Simulation summary

Calculations on VKCs2F6 in R-3m, no. 166 with r2SCAN with spin–orbit coupling yield an orbital contribution to the V magnetic moment with spins oriented along the c axis of -0.025 μ_B and a μ_orb of V (spins ∥ a) of -0.038 μ_B.

With r2SCAN with spin–orbit coupling, we obtain for Cu3RhNi in Cc, no. 9 a μ_orb of Ni (spins ∥ b) of 0.039 μ_B.

Calculations on CoFeHfSc in F-43m, no. 216 with r2SCAN with spin–orbit coupling yield an orbital contribution to the Fe magnetic moment with spins oriented along the c axis of 0.019 μ_B, an orbital contribution to the Co magnetic moment with spins oriented along the c axis of 0.048 μ_B and a μ_orb of Co (spins ∥ a) of 0.043 μ_B.

Calculations on SnCoMn2 in Imm2, no. 44 with r2SCAN with spin–orbit coupling yield a μ_orb of Co (spins ∥ a) of 0.070 μ_B and a μ_orb of Co (spins ∥ b) of 0.063 μ_B.

With r2SCAN with spin–orbit coupling, we obtain for FeCr4Nb5 in P4/mmm, no. 123 an orbital contribution to the Fe magnetic moment with spins oriented along the c axis of 0.025 μ_B.

With r2SCAN with spin–orbit coupling, we obtain for FeNi6Pt2 in C2/m an orbital contribution to the Pt magnetic moment with spins oriented along [1 0 0.27] of 0.083 μ_B and an orbital contribution to the Pt magnetic moment with spins oriented along [0.08 0 1] of 0.060 μ_B.